DFT results

DFT (r2SCAN) predicts that hexagonal Mo4GaPbC2 (P-6m2) (using the Mo4GaGeC2 cell parameters) has a density of states within about 0.2 eV of the Fermi level of 0.497 states/eV per atom.
DFT (r2SCAN) predicts that monoclinic RhPt2Bi4(001) surface (C2/m) (6.1 Å thick) (remark: doubtful) has a density of states within about 0.2 eV of the Fermi level of 0.647 states/eV per atom.
MS-B86bl predicts that tetragonal TmAgSe2 (P-421m) has a density of states within about 0.2 eV of the Fermi level of 0.891 states/eV per atom, a spin polarisation near the Fermi level of -75.89 % and a largest spin moment on one atom of 1.642 μB.
hybrid DFT (HSE06) gives ZnZr3N (Pmmm) a density of states within about 0.2 eV of the Fermi level of 0.399 states/eV per atom.
DFT (r2SCAN) gives orthorhombic Cu2InBi3 (Amm2) a density of states within about 0.2 eV of the Fermi level of 0.388 states/eV per atom.
HSE12 gives orthorhombic Sr2Ni3Ag4 (Fmmm) a density of states within about 0.2 eV of the Fermi level of 0.247 states/eV per atom.
DFT (PBEsol) predicts that the (010) surface of Hf2Nb2CN2 (Imm2) (11.1 Å film) has a density of states within about 0.2 eV of the Fermi level of 0.407 states/eV per atom.
DFT-LDA predicts that tetragonal In2NiCu (P4/mmm) (using the Mg2NiCu cell parameters) has a density of states within about 0.2 eV of the Fermi level of 0.236 states/eV per atom and a mean Fermi velocity of 10.38 10⁵ m/s.
DFT (r2SCAN) gives cubic Re3Ir (Pm-3m) a density of states within about 0.2 eV of the Fermi level of 0.710 states/eV per atom and a mean Fermi velocity of 5.767 10⁵ m/s.
DFT (PBEsol) predicts that monoclinic TaW2(100) surface (C2/m) (9.6 Å thick) has a density of states within about 0.2 eV of the Fermi level of 1.185 states/eV per atom.
WC gives monoclinic Ag4Au5Pd (P2/m) a density of states within about 0.2 eV of the Fermi level of 0.315 states/eV per atom.
r2SCAN+SOC predicts that orthorhombic Ga5N4Sb (Imm2) has a density of states within about 0.2 eV of the Fermi level of 0.101 states/eV per atom.